1. tetragonal N4Nb4Ta3VZr4 in I4mm, tetragonal: SevenNet-l3i5 (machine-learned potential) unit cell volume 493.3 Å³, number of atoms in the cell 32
2. tetragonal CaI4K2 in I4/mmm, tetragonal: DFT-LDA unit cell volume (14 atoms) 600.2 Å³, volume per atom 42.87 Å³